Simulation summary

r2SCAN gives ZrIrPdCu [Pmmm, no. 47] a mean Bader charge (Zr) of 1.77 e, a mean Bader charge (Ir) of -1.12 e, a mean Bader charge (Pd) of -0.63 e and a mean Bader charge (Cu) of -0.02 e.

r2SCAN+rVV10 predicts that Hg3ZrO2F6 [P-3m1] has a mean Bader charge (Hg) of 1.17 e, a mean Bader charge (Zr) of 2.88 e, a mean Bader charge (O) of -0.91 e and a mean Bader charge (F) of -0.76 e.